r2SCAN+U run on CrScZnO4 (Imma, #74) finished: 1D u_rms(Zn) at 0 K = 0.041 angstrom, 1D u_rms(Sc) at 0 K = 0.040 angstrom, 1D u_rms(Cr) at 0 K = 0.036 angstrom, 1D u_rms(O) at 0 K = 0.051 angstrom
r²SCAN run on TmP5 (P2_1/m, #11) finished: 1D u_rms(Tm) at 0 K = 0.033 angstrom, 1D u_rms(P) at 0 K = 0.048 angstrom